formula, space group, method, result
orthorhombic Zn2HgS3, #24, MACE-MPA-0 (machine-learned potential), volume of the unit cell 481.6 Å³; number of formula units Z 4; volume per atom 20.07 Å³
orthorhombic GeSSe, #65, HSE06+D3(BJ), volume of the unit cell (Z = 4) 294.2 Å³
trigonal Sr6Rh2Ag, #162, SevenNet-0 (machine-learned potential), volume of the unit cell 361.0 Å³; number of atoms in the cell 9; volume per atom 40.11 Å³
TiO2-II, Pbcn, r2SCAN meta-GGA, volume of the unit cell 123.2 Å³; number of formula units Z 4; volume per atom 10.26 Å³
trigonal KCoScF6, #149, r2SCAN+U, volume of the unit cell (9 atoms) 144.7 Å³; volume per atom 16.08 Å³
beta-NbH, -, r2SCAN-L, volume of the unit cell 83.24 Å³; number of formula units Z 4; volume per atom 10.41 Å³
Mg5ZnS6, Cmmm, PBEsol+D3, volume of the unit cell (24 atoms) 411.0 Å³
rhombohedral CdB2ZrO6, #148, DFT (PBE), volume of the unit cell (hexagonal axes) 340.5 Å³; number of atoms in the cell 30; volume per atom 11.35 Å³
Ag, -, HSE06 hybrid DFT, volume of the unit cell 70.91 Å³; number of atoms in the cell 4
monoclinic PdCu5, #12, DFT (PBE), volume of the unit cell 152.6 Å³; number of atoms in the cell 12
La2Hf4O11, R-3c, r2SCANh, "volume of the unit cell (hexagonal axes, 102 atoms) 1317 Å³"
HfSi2C3, Cmc21, PET-OMAD-S (machine-learned potential), volume of the unit cell (Z = 4) 282.8 Å³
bcc Si, Im-3m, r2SCAN meta-GGA, volume of the unit cell 28.25 Å³; number of atoms in the cell 2
orthorhombic BiSbO3, #33, r2SCAN meta-GGA, volume of the unit cell (Z = 4) 354.7 Å³; volume per atom 17.73 Å³
orthorhombic Cd2MnPN4, #42, HISS, volume of the unit cell 392.0 Å³; number of formula units Z 4; volume per atom 12.25 Å³
triclinic Mg2Cd2ZnHgTe6, #1, r2SCAN meta-GGA, volume of the unit cell 806.3 Å³; number of formula units Z 2; volume per atom 33.60 Å³